DFT results

Crystal, Space group, Case, Theory, Remark, Result
triclinic Nb2OTe4Cl10, "P-1, no. 2", -, r2SCAN+rVV10 shifted to the HSE06 gap, -, theoretical energy difference ΔE (absorption onset minus band gap) 0.16 eV; photon energy hν at the 10 per micron onset of direct absorption 1.70 eV; η_max of an ideal 0.5 μm thick solar cell (direct transitions only) 26.3 %
orthorhombic K2FeF5, "Pnma, no. 62", -, r2SCAN+U, without LO-TO splitting, highest optical phonon frequency at Γ 569 1/cm
cubic ZrPt3, -, conduction-band electrons, HSE06 + spin-orbit coupling, -, thermopower at 300 K for a doping level of 1e+18 cm⁻³ -7 μV K⁻¹; thermopower at 300 K for a doping level of 1e+19 cm⁻³ -8 μV K⁻¹; thermopower at 300 K for a doping level of 1e+20 cm⁻³ -6 μV K⁻¹; thermopower at 300 K for a doping level of 1e+21 cm⁻³ -11 μV K⁻¹
orthorhombic Rb2MoO2F4, "Ama2, no. 40", vanadium substituting for Mo, r2SCAN with HSE06 band edges, -, unpaired-spin count for q = +1 0.00; unpaired-spin count for q = 0 1; unpaired-spin count for q = -1 0.00